First-principles data

(11-20) Mo₃Zn₂O₈ surface (space group P6₃mc), top layer O, then half a plane of O and Mo by r2SCAN+U -> E_surf 1.45 J m⁻²
Bi3VO7 (space group P-1), (001) surface by r²SCAN -> E_surf 0.33 J m⁻²
(101) Zr₂N surface (space group I4₁/amd), 8.1 Å film by r2SCAN+rVV10 -> E_surf 2.50 J m⁻²
(100) Zr₂N₂O surface (space group I4/mmm), 10.0 Å film by LDA (remark: doubtful: it includes the strain energy of another functional's geometry) -> E_surf 1.23 J m⁻²
(100) BiMgS₂Br surface (space group C2/m), 18.9 Å film by r²SCAN -> E_surf 0.40 J m⁻²
(010) ZnMg₂SeS₂ surface (space group Cmc2₁), top layer ZnMg2SeS2, then ZnMg2SeS2 by r²SCAN -> E_surf 0.55 J m⁻²
L12 Cu3Ag (space group Pm-3m), (110) surface, ending in half a plane of Cu over CuAg by r²SCAN -> E_surf 1.46 J m⁻²
Al8C3N4 (space group R-3m), (10-14) surface, ending in AlN over Al2C by r²SCAN -> E_surf 1.77 J m⁻²
(001) Al₃AgAs₂Te₂ surface (space group P-4m2) by r2SCAN+rVV10 -> E_surf 0.48 J m⁻²
MgHf4N5 (space group I4/m), (100) surface, 10.6 Å film by r2SCAN+D3(BJ)-ATM (remark: doubtful: it includes the strain energy of another functional's geometry) -> E_surf 2.53 J m⁻²
Ti3Sb (space group I4/mcm), (101) surface, 7.0 Å film by r2SCAN+SOC (remark: doubtful: it includes the strain energy of another functional's geometry) -> E_surf 1.60 J m⁻²
ScC (space group Pnma), (210) surface by r²SCAN -> E_surf 1.69 J m⁻²
(110) In₂Co₂₁B₆ surface (space group Fm-3m) by r²SCAN -> E_surf 2.32 J m⁻²
(001) MoV surface (space group P4/nmm), 12.2 Å film by MS-B86bl (remark: doubtful: it includes the strain energy of another functional's geometry) -> E_surf 3.51 J m⁻²
(010) Cd₃PbSe₂Te₂ surface (space group Amm2), 15.1 Å film by r²SCAN -> E_surf 0.17 J m⁻²
MnPtO4 (space group I41md), (100) surface by r²SCAN -> E_surf 1.29 J m⁻²
(101) Hf₁₅CrO₃₂ surface (space group P1) by r²SCAN (remark: may be polar) -> E_surf 1.51 J m⁻²
(001) PdNa₂S₂ surface (space group Cmc2₁) by r²SCAN -> E_surf 0.31 J m⁻²
(100) CrSc₂B₆ surface (space group Pbam), top layer B, then half a plane of B and Sc by r²SCAN -> E_surf 3.36 J m⁻²
(3-1-21) alpha-silicon nitride surface by r²SCAN (remark: may be polar) -> E_surf 3.04 J m⁻² [lab value: Si3N4 (phase not stated): mean surface energy = 1.8 J/m² (powder, clean, not oxidised)]
(11-20) CuNi₂Ru surface (space group P-6m2), 5.1 Å film by r²SCAN (remark: doubtful: it includes the strain energy of another functional's geometry) -> E_surf 2.46 J m⁻²
(100) Pd₃Nb₂S₈ surface (space group Pbam), top layer S, then Pd, S, S, Nb and S by r²SCAN -> E_surf 0.22 J m⁻²
(10-1) ScSe₂ surface (space group C2/m) by r²SCAN -> E_surf 0.40 J m⁻²
PBr7 (space group Pnma), (111) surface, ending in Br over Br and 2 Br by r2SCAN+rVV10 -> E_surf 0.17 J m⁻²
Ta2WSb (space group P42/mmc), (221) surface by r2SCAN+rVV10 -> E_surf 2.41 J m⁻²
(021) VUCsO₆ surface (space group P2₁/c), top layer O (out of CsUV₂O₉), then CsUV₂O₈ (out of CsUV₂O₉) and O by r²SCAN -> E_surf 0.54 J m⁻²
(110) sodalite-type tetracalcium trialuminate surface by r2SCAN+U (remark: may be polar) -> E_surf 1.64 J m⁻²
(10-10) Zr₆CN₂ surface (space group P-31m), 14.7 Å film by SOGGA (remark: doubtful: it includes the strain energy of another functional's geometry) -> E_surf 2.15 J m⁻²
(001) Rh₅Sc₆Ge surface (space group Immm), 20.5 Å film by PBEsol -> E_surf 1.69 J m⁻²
(01-13) Al₂YSi₂ surface (space group P-3m1) by r²SCAN -> E_surf 0.89 J m⁻²
(110) AgNiSr₃ surface (space group C2/m), 12.0 Å film by SCAN+rVV10 (remark: doubtful: it includes the strain energy of another functional's geometry) -> E_surf 0.71 J m⁻²
Bi6MgO8(SO4)2 (space group C2), (100) surface, ending in O over O by r²SCAN -> E_surf 0.48 J m⁻²